DFT results

Compound; Space group; Method; Result
SnB6; P-3m1; r²SCAN; conventional cell volume (Z = 6) 491.8 Å³
Hg5S3Se2; I-4m2; PET-OMat-S (machine-learned potential); "unit-cell volume 569.5 Å³; number of formula units Z 2; volume per atom 28.48 Å³"
chalcopyrite CuInS2; I-42d; r2SCAN+D3(BJ)-ATM; "unit cell volume 335.4 Å³; number of formula units Z 4"
ordered Mg0.5Zn0.5S0.5Se0.5; P6_3mc; SCAN; "volume of the unit cell 180.8 Å³; number of atoms in the cell 8"
Rb2LuGaCl6; R-3; GGA-PBEsol; "cell volume (hexagonal axes) 910.1 Å³; number of atoms in the cell 30"
HfTiLi; P4/nmm; r²SCAN; "unit cell volume 120.1 Å³; number of atoms in the cell 6"
AuBiOSe; Cmme; GGA-PBEsol; "unit cell volume (16 atoms) 306.0 Å³; volume per atom 19.13 Å³"
Ta8Ge; I4/mmm; PET-OMat-S (machine-learned potential); "cell volume V 323.2 Å³; number of formula units Z 2"
Y6Sn2TeSe3; C2/m; r2SCAN+rVV10; volume of the conventional unit cell (24 atoms) 642.0 Å³
Cu2GeSeTe2; Cm; HSE12s+SOC; volume of the conventional unit cell (Z = 2) 305.0 Å³
SrCaPt3Zn; R3m; HSE; "unit cell volume (hexagonal axes) 346.9 Å³; number of formula units Z 3"
CoPtNi2Si5; P3m1; r²SCAN; "conventional cell volume (Z = 1) 119.7 Å³; volume per atom 13.30 Å³"